Calculated properties

We ran r²SCAN on Al₂Zn₂Cu₅ (No. 12) and found that its stiffness matrix element C46 is -2.2 GPa.
We ran r²SCAN on GaMnLa₃S₇ (No. 173) and found that its stiffness matrix element C11 is 109 GPa, its stiffness matrix element C12 is 37.0 GPa, its stiffness matrix element C13 is 47.2 GPa, its stiffness matrix element C33 is 68.8 GPa and its stiffness matrix element C44 is 36.0 GPa.
When ordered BaMg₀.₅Zn₂.₅ (No. 1) is calculated with r²SCAN, the stiffness matrix element C44 is 10.8 GPa, the stiffness matrix element C55 is 16.9 GPa, the stiffness matrix element C66 is 17.1 GPa, the stiffness matrix element C14 is 0.2 GPa, the stiffness matrix element C15 is -3.8 GPa and the stiffness matrix element C16 is 1.9 GPa.
We ran r²SCAN on ZrSrSiO₅ (No. 15) and found that its stiffness matrix element C11 is 186 GPa, its stiffness matrix element C12 is 69.7 GPa, its stiffness matrix element C13 is 58.4 GPa, its stiffness matrix element C22 is 308 GPa, its stiffness matrix element C23 is 87.4 GPa and its stiffness matrix element C33 is 195 GPa.